DFT results

crystal & symmetry & system & theory & remark & result \\
\hline
IrMoTaZr & F-43m, cubic & - & DFT-r2SCAN & - & elastic stiffness constant C$_{11}$ 433 GPa; elastic stiffness constant C$_{12}$ 128 GPa; elastic stiffness constant C$_{44}$ 86.6 GPa \\
Fm-3m Ir(110) on F-43m BeS(110) & - & - & r2SCAN+rVV10 & this method failed a lab check: work of separation & work of interfacial separation 2.08 J m⁻² \\
Cu$_3$MgZn$_9$ & C2/m, monoclinic & - & DFT-r2SCAN & - & avg. Bader charge (Mg) 1.61 e; avg. Bader charge (Cu) -0.32 e; avg. Bader charge (Zn) -0.07 e \\
Ca3AuSi2 & P21/c & - & DFT-r2SCAN & - & nearest-neighbour bond length d(Au–Si) 2.45 angstrom; shortest Si–Si bond length 2.49 angstrom; nearest-neighbour bond length d(Ca–Si) 2.93 angstrom \\
Ba$_4$GaO$_8$Ta & Cmmm, orthorhombic & - & DFT-r2SCAN & - & shear modulus 50.0 GPa; Young's modulus E 130 GPa; lateral contraction ratio ν 0.30; volumetric mass density 7.02 g cm⁻³; K 106 GPa; elastic anisotropy (universal index) 0.27 \\
V2AlN & P63/mmc & - & DFT-r2SCAN & - & vanadium 3d occupation number per atom 3.8; occupied V 3d band center relative to the Fermi level -2.54 eV; aluminum 3p occupation number per atom 2.3; occupied Al 3p band center relative to the Fermi level -3.67 eV; nitrogen 2p occupation number per atom 4.1; occupied N 2p band center relative to the Fermi level -6.37 eV \\
rhombohedral O$_3$PbZr & R3c, rhombohedral & - & DFT-HSE06 & - & calculated smallest direct band-gap energy E$_g$,dir 4.13 eV \\
Cl$_6$CoCs$_2$Na & Immm, orthorhombic & - & r2SCAN+U+rVV10 & - & mean atomic volume 26.7 Å³ per atom \\
scheelite-type F$_4$SrZn & - & - & DFT-r2SCAN & - & vibrational Helmholtz free energy at 50 K 43 meV atom⁻¹; vibrational Helmholtz free energy at 100 K 40 meV atom⁻¹; vibrational Helmholtz free energy at 200 K 24 meV atom⁻¹; vibrational Helmholtz free energy at 298 K -1 meV atom⁻¹; vibrational Helmholtz free energy at 600 K -118 meV atom⁻¹; vibrational Helmholtz free energy at 1000 K -331 meV atom⁻¹ \\
AgRhS$_2$ & R-3m, rhombohedral & - & DFT-HSE06 & - & mean atomic volume 19.3 Å³ per atom \\
Sc2MgPt2 & P4/mbm & - & DFT-r2SCAN & - & elastic stiffness constant C$_{11}$ 133 GPa; elastic stiffness constant C$_{12}$ 111 GPa; elastic stiffness constant C$_{13}$ 101 GPa; elastic stiffness constant C$_{33}$ 139 GPa; elastic stiffness constant C$_{44}$ 42.5 GPa; elastic stiffness constant C$_{66}$ 39.2 GPa \\
Sr$_{2}$Mg$_{4}$CuAu & Amm2 & 1/1 superlattice & PET-MAD-S 1.6 (machine-learned potential) & - & mean atomic volume 25.7 Å³ per atom \\